DFT results

* triclinic C$_{18}$H$_{12}$N$_{2}$O$_{4}$Zn in #2: r2SCAN+rVV10 in-plane electron effective mass 16 m_e, electron density-of-states effective mass 8.7 m_e, effective conduction band density of states (300 K) 6.4e+20 cm⁻³, E$_{CB2}$ − E$_{CB1}$ 0.02 eV, hole eff. mass 12 m_e, in-plane hole effective mass m*$_{h}$,∥ 8.9 m_e
* triclinic NbS$_{2}$I$_{2}$ in #2: r2SCAN+rVV10 in-plane electron effective mass 0.88 m_e, electron density-of-states effective mass 2.1 m_e, effective conduction band density of states (300 K) 7.5e+19 cm⁻³, E$_{CB2}$ − E$_{CB1}$ 0.46 eV, hole eff. mass 2.2 m_e, in-plane hole effective mass m*$_{h}$,∥ 2.6 m_e
* triclinic Hg$_{2}$PbCl$_{6}$ in #2: r2SCAN+rVV10 in-plane electron effective mass 0.85 m_e, electron density-of-states effective mass 1.2 m_e, effective conduction band density of states (300 K) 3.4e+19 cm⁻³, E$_{CB2}$ − E$_{CB1}$ 0.25 eV, hole eff. mass 2.0 m_e, in-plane hole effective mass m*$_{h}$,∥ 2.0 m_e
* monoclinic Sb$_{2}$Se$_{3}$ in #14: r2SCAN+rVV10 in-plane electron effective mass 0.45 m_e, electron density-of-states effective mass 0.50 m_e, effective conduction band density of states (300 K) 8.7e+18 cm⁻³, E$_{CB2}$ − E$_{CB1}$ 0.15 eV, hole eff. mass 0.63 m_e, in-plane hole effective mass m*$_{h}$,∥ 0.52 m_e
* monoclinic InTeSe in #14: r2SCAN+rVV10 in-plane electron effective mass 0.33 m_e, electron density-of-states effective mass 0.73 m_e, effective conduction band density of states (300 K) 1.6e+19 cm⁻³, E$_{CB2}$ − E$_{CB1}$ 0.00 eV, hole eff. mass 0.47 m_e, in-plane hole effective mass m*$_{h}$,∥ 0.40 m_e